Calculations on Sr3LaP3 (P213) with r2SCAN+rVV10 yield a bulk modulus of 48 GPa.